{"formula": "Hf3TaCN3", "sg": "#71", "xc": "DFT-PBEsol", "unit cell volume (Z = 2) [Å³]": 181.2}
{"formula": "half-Heusler MgPtSb", "sg": "#216", "xc": "hybrid DFT (HSE06)", "unit cell volume (12 atoms) [Å³]": 247.5}
{"formula": "Sr2MgWSe6", "sg": "#87", "xc": "DFT-PBEsol", "unit cell volume (20 atoms) [Å³]": 491.3, "volume per atom [Å³]": 24.56}
{"formula": "BaSi2", "sg": "#212", "xc": "vdW-DF-C09", "volume of the unit cell [Å³]": 301.7, "number of formula units Z": 4}
{"formula": "CdCl2", "sg": "R-3m", "xc": "PBE+D4", "unit cell volume (hexagonal axes) [Å³]": 225.5, "number of formula units Z": 3}
{"formula": "MoN", "sg": "#194", "xc": "r2SCAN+D3(BJ)", "conventional cell volume (8 atoms) [Å³]": 79.45}
{"formula": "Sc5Ni4Zn", "sg": "P4/mmm", "xc": "MACE-MPA-0 (machine-learned potential)", "conventional cell volume [Å³]": 164.9, "number of formula units Z": 1, "volume per atom [Å³]": 16.49}
{"formula": "BiSbS2Br2", "sg": "#2", "xc": "rVV10", "unit cell volume (Z = 2) [Å³]": 338.6}
{"formula": "IrAg2Cu2Al5", "sg": "#8", "xc": "PET-OMat-S (machine-learned potential)", "unit cell volume [Å³]": 316.8, "number of atoms in the cell": 20}
{"formula": "V2MoS4Se2", "sg": "P-6m2", "xc": "r2SCAN+rVV10", "unit-cell volume (9 atoms) [Å³]": 173.0}
{"formula": "CrPt5P", "sg": "#123", "xc": "DFT (r2SCAN)", "conventional cell volume (7 atoms) [Å³]": 105.6, "volume per atom [Å³]": 15.08}
{"formula": "ZrIr2", "sg": "Fd-3m", "xc": "PET-OMAD-S (machine-learned potential)", "conventional cell volume (Z = 8) [Å³]": 396.3}